DFT results

La$_{2}$NiSiO$_{6}$ in P4/mmm, no. 123
functional: MACE-MPA-0 (machine-learned potential)
remark: not the ground state
cell volume V: 113.6 Å³
number of atoms in the cell: 10

Mg3ZnTe4 in I-42m
functional: r²SCAN+rVV10
cell volume V: 512.5 Å³
number of atoms in the cell: 16

HfFe$_{4}$Pd in F$\bar{4}$3m, no. 216
functional: HSE06 hybrid DFT
cell volume V (Z = 4): 343.1 Å³

SrAg$_{3}$Al in Cmcm, no. 63
functional: r2SCAN meta-GGA
cell volume V: 433.4 Å³
number of formula units Z: 4

ZrSnSe$_{4}$ in P2/m, no. 10
functional: HSE06+D3(BJ)
cell volume V (Z = 1): 146.5 Å³

Zr2TaNbSe4Te4 in C2/m
functional: rVV10
cell volume V: 644.5 Å³
number of formula units Z: 2

fcc Al
functional: revPBE
cell volume V: 65.38 Å³
number of atoms in the cell: 4

VSe2 in P-3m1
functional: r²SCAN+rVV10
remark: doubtful
cell volume V: 61.88 Å³
number of formula units Z: 1
volume per atom: 20.63 Å³

Ta$_{3}$NbV$_{4}$Al$_{4}$ in Pmm2, no. 25
functional: r2SCAN meta-GGA
cell volume V (12 atoms): 185.0 Å³

Mn$_{3}$Co$_{4}$Al in I4/mmm, no. 139
functional: r2SCAN meta-GGA
cell volume V (Z = 2): 182.2 Å³
volume per atom: 11.39 Å³

CuNb$_{3}$O$_{8}$ in P2$_{1}$/c, no. 14
functional: r²SCAN+D4
cell volume V: 550.6 Å³
number of atoms in the cell: 48

TiAg2 in P4/nmm
functional: SevenNet-l3i5 (machine-learned potential)
cell volume V: 107.9 Å³
number of atoms in the cell: 6